optB88-vdW gives PtReS4 [P2/m, #10] a unit cell volume of 112.2 Å³ and a number of atoms in the cell of 6. DFT (LDA) predicts that rhombohedral antimony has a unit cell volume (hexagonal axes, 6 atoms) of 179.1 Å³ and a volume per atom of 29.85 Å³. DFT-PBEsol gives TiPd2Zn [P4/mmm, #123] a unit-cell volume of 58.29 Å³ and a number of atoms in the cell of 4. vdW-DF3-opt2 gives Cu2ZrS3 [P21/m, #11] a unit cell volume (Z = 2) of 225.6 Å³. DFT-r2SCAN gives PdCu6Au [P4/mmm] a volume of the unit cell (8 atoms) of 101.5 Å³ and a volume per atom of 12.69 Å³. r²SCAN+rVV10 predicts that Zr2NiP [Amm2, #38] has a volume of the unit cell of 132.5 Å³ and a number of atoms in the cell of 8. HSE12 gives NbTe [P-6m2] a unit cell volume of 41.87 Å³ and a number of formula units Z of 1. TM gives ordered Ga0.5Al1.5NP [P3m1, #156] a volume of the unit cell of 121.5 Å³ and a number of atoms in the cell of 8. DFT-PBE gives Zn2PbGeO6 [R3, #146] a volume of the conventional unit cell (hexagonal axes) of 343.1 Å³ and a number of formula units Z of 3. DFT (LDA) gives ordered Si0.5Sn0.5 [P63mc, #186] a unit-cell volume (4 atoms) of 104.9 Å³. EAM (force field) predicts that TaWMo2 [Immm, #71] has a conventional cell volume of 129.8 Å³ and a number of atoms in the cell of 8. DFT-PBEsol gives Pb2SnTiO6 [P4/mmm] a unit cell volume (10 atoms) of 129.9 Å³ and a volume per atom of 12.99 Å³. DFT-r2SCAN gives Ag4SeF2 [P21/m, #11] a unit cell volume (14 atoms) of 245.3 Å³. DFT-r2SCAN gives Dy2Rh3Si5 [C2/c, #15] a cell volume (40 atoms) of 647.6 Å³ and a volume per atom of 16.19 Å³. DFT-r2SCAN gives CdMn3Te4 [P-4m2, #115] a unit cell volume of 258.6 Å³ and a number of formula units Z of 1. DFT-r2SCAN predicts that Y2AlSi3 [P-6m2, #187] has a cell volume of 118.2 Å³ and a number of atoms in the cell of 6.